## WMoSe4 in Ama2
r2SCAN+rVV10 results
unit-cell volume (120 atoms): 2587 Å³

## cubic LiVOsSn in #216
SCAN results
unit cell volume (16 atoms): 231.4 Å³
volume per atom: 14.46 Å³

## cubic Ag2MnI6 in #225
MS1 results
unit cell volume: 1312 Å³
number of atoms in the cell: 36

## monoclinic LaFeGe2O7 in #14
r2SCAN+U results
unit cell volume: 570.7 Å³
number of atoms in the cell: 44

## hexagonal Mg3Ga in #187
r²SCAN results
unit-cell volume: 83.51 Å³
number of atoms in the cell: 4
volume per atom: 20.88 Å³

## hexagonal La3TiSb5 in #193
r2SCAN+rVV10 results
cell volume V: 497.5 Å³
number of atoms in the cell: 18

## monoclinic K4Zn2OS3 in #8
HSE results
unit cell volume: 481.4 Å³
number of atoms in the cell: 20
volume per atom: 24.07 Å³

## rhombohedral Pt4Bi5P3 in #146
r²SCAN results
unit cell volume (hexagonal axes): 784.1 Å³
number of formula units Z: 3